Computed values

As1 Hf1 Ta1 [Pnma] was studied in DFT (r2SCAN), where its magnitude of the Ta quadrupole coupling constant equals 1147 MHz, its highest NQR transition frequency for Ta equals 239 MHz, its electric field gradient Vzz at As equals 5.74 ×10²¹ V/m², its EFG asymmetry (As) equals 0.44, its magnitude of the As quadrupole coupling constant equals 43.2 MHz and its highest NQR transition frequency for As equals 22.3 MHz.

Bi2 Cu2 La1 O4 S2 [I4/mmm] was studied in r²SCAN+rVV10, where its magnitude of the Bi quadrupole coupling constant equals 201 MHz, its highest NQR transition frequency for Bi equals 33.5 MHz, its electric field gradient Vzz at Cu equals 2.54 ×10²¹ V/m², its EFG asymmetry (Cu) equals 0.00, its magnitude of the Cu quadrupole coupling constant equals 13.5 MHz and its highest NQR transition frequency for Cu equals 6.77 MHz.

Ca1 In4 Ni2 Sr1 [Amm2] was studied in DFT (r2SCAN), where its magnitude of the Ca quadrupole coupling constant equals 2.31 MHz and its highest NQR transition frequency for Ca equals 0.453 MHz.

SrGe(PO4)2 [C2/c] was studied in DFT (r2SCAN), where its magnitude of the Ge quadrupole coupling constant equals 18.4 MHz, its highest NQR transition frequency for Ge equals 3.02 MHz, its electric field gradient Vzz at P equals -2.88 ×10²¹ V/m² and its EFG asymmetry (P) equals 0.05.

BaMgAgGe2 [I-4m2] was studied in DFT (r2SCAN), where its magnitude of the Ge quadrupole coupling constant equals 37.2 MHz and its highest NQR transition frequency for Ge equals 5.88 MHz.

Al1 Mg14 Zr1 [Amm2] was studied in DFT (r2SCAN), where its magnitude of the Al quadrupole coupling constant equals 10.2 MHz and its highest NQR transition frequency for Al equals 3.06 MHz.

Cu1 Ni1 Pt2 [P4/mmm] was studied in DFT (r2SCAN), where its magnitude of the Cu quadrupole coupling constant equals 3.25 MHz and its highest NQR transition frequency for Cu equals 1.62 MHz.

EuGdSe2 [R-3m] was studied in r²SCAN+rVV10, where its magnitude of the Gd quadrupole coupling constant equals 9.47 MHz, its highest NQR transition frequency for Gd equals 4.73 MHz, its electric field gradient Vzz at Se equals -0.08 ×10²¹ V/m² and its EFG asymmetry (Se) equals 0.00.

K3Bi3ZrS8 [R-3m] was studied in r²SCAN+rVV10, where its magnitude of the Bi quadrupole coupling constant equals 43.8 MHz, its highest NQR transition frequency for Bi equals 7.13 MHz, its electric field gradient Vzz at Zr equals 2.14 ×10²¹ V/m², its EFG asymmetry (Zr) equals 0.00, its magnitude of the Zr quadrupole coupling constant equals 9.13 MHz and its highest NQR transition frequency for Zr equals 2.74 MHz.

Ta1 Ti1 [P4/nmm] was studied in DFT (r2SCAN), where its magnitude of the Ta quadrupole coupling constant equals 471 MHz and its highest NQR transition frequency for Ta equals 101 MHz.

Within DFT (r2SCAN), Ba2Zn3Ga4Al [P-4m2] is found to have a magnitude of the Al quadrupole coupling constant of 5.63 MHz and a highest NQR transition frequency for Al of 1.69 MHz.

Bi1 Pt1 Sr1 [Pnma] was studied in r²SCAN+rVV10, where its magnitude of the Bi quadrupole coupling constant equals 207 MHz and its highest NQR transition frequency for Bi equals 34.3 MHz.

C14H18Cl2N2PdS2 [P21/c] was studied in r²SCAN+rVV10, where its magnitude of the S quadrupole coupling constant equals 39.6 MHz, its highest NQR transition frequency for S equals 21.6 MHz, its electric field gradient Vzz at Cl equals 16.1 ×10²¹ V/m², its EFG asymmetry (Cl) equals 0.18, its magnitude of the Cl quadrupole coupling constant equals 31.8 MHz and its highest NQR transition frequency for Cl equals 16.0 MHz.

Within DFT (r2SCAN), Ru2 Si2 Sr1 [I4/mmm] is found to have a magnitude of the Ru quadrupole coupling constant of 101 MHz, a highest NQR transition frequency for Ru of 30.4 MHz, an electric field gradient Vzz at Si of 4.06 ×10²¹ V/m² and an EFG asymmetry (Si) of 0.00.

Bi1 H1 Sr2 [P4/nmm] was studied in r²SCAN+rVV10, where its magnitude of the H quadrupole coupling constant equals 0.0027 MHz and its highest NQR transition frequency for H equals 0.002 MHz.

Within DFT (r2SCAN), In3 Ir2 Ti2 Zr1 [Amm2] is found to have a magnitude of the Ti quadrupole coupling constant of 31.0 MHz and a highest NQR transition frequency for Ti of 6.52 MHz.

Ge1 Ir2 Zr2 [C2/c] was studied in DFT (r2SCAN), where its magnitude of the Ge quadrupole coupling constant equals 25.0 MHz and its highest NQR transition frequency for Ge equals 4.15 MHz.

CaLaPt8Ga2 [P6/mmm] was studied in DFT (r2SCAN), where its magnitude of the La quadrupole coupling constant equals 60.9 MHz, its highest NQR transition frequency for La equals 13.1 MHz, its electric field gradient Vzz at Ga equals -10.5 ×10²¹ V/m², its EFG asymmetry (Ga) equals 0.00, its magnitude of the Ga quadrupole coupling constant equals 43.3 MHz and its highest NQR transition frequency for Ga equals 21.6 MHz.

As2 Co2 Nd1 [I4/mmm] was studied in DFT (r2SCAN), where its magnitude of the As quadrupole coupling constant equals 103 MHz and its highest NQR transition frequency for As equals 51.6 MHz.

Within DFT (r2SCAN), Ag1 Co1 H6 K2 [P-3m1] is found to have a magnitude of the H quadrupole coupling constant of 0.065 MHz and a highest NQR transition frequency for H of 0.051 MHz.

Within DFT (r2SCAN), Ag4 In1 La2 Sn3 [P-4m2] is found to have a magnitude of the In quadrupole coupling constant of 209 MHz and a highest NQR transition frequency for In of 34.9 MHz.

Be1 Cs2 Hf1 S4 [Fddd] was studied in r²SCAN+rVV10, where its magnitude of the Be quadrupole coupling constant equals 0.085 MHz, its highest NQR transition frequency for Be equals 0.042 MHz, its electric field gradient Vzz at Hf equals -18.2 ×10²¹ V/m², its EFG asymmetry (Hf) equals 0.14, its magnitude of the Hf quadrupole coupling constant equals 1486 MHz and its highest NQR transition frequency for Hf equals 318 MHz.

Within DFT (r2SCAN), Ca1 Ge1 La2 N1 [P4/mmm] is found to have a magnitude of the La quadrupole coupling constant of 145 MHz, a highest NQR transition frequency for La of 31.2 MHz, an electric field gradient Vzz at Ge of -2.89 ×10²¹ V/m², an EFG asymmetry (Ge) of 0.00, a magnitude of the Ge quadrupole coupling constant of 13.7 MHz and a highest NQR transition frequency for Ge of 2.28 MHz.

C15H17NO2S [P2_1] was studied in r²SCAN+rVV10, where its magnitude of the S quadrupole coupling constant equals 4.90 MHz and its highest NQR transition frequency for S equals 2.50 MHz.